Calculated properties

compound & space group & theory & lead of parallel spins by the RPA [meV per magnetic atom] \\
\hline
Mn3V2O8 & Cmce & the RPA on the spins' coupling (on r²SCAN+U's orbitals) & -23 \\